DFT (r2SCAN) predicts that C₃LaScW₂ (Cm, monoclinic) has a wavelength (dip in reflectance) of 500 nm and a reflectance (dip in reflectance) of 38 %.

r2SCAN+rVV10 predicts that Cu₂Se₄V (P4̄2m, tetragonal) has a wavelength (dip in reflectance) of 550 nm and a reflectance (dip in reflectance) of 28 %.

DFT (r2SCAN) predicts that ZrTiCSb (P-6m2) has a wavelength (dip in reflectance) of 440 nm and a reflectance (dip in reflectance) of 40 %.

DFT (r2SCAN) gives HfPt9Sn2 (P4/mmm) a wavelength (dip in reflectance) of 700 nm and a reflectance (dip in reflectance) of 54 %.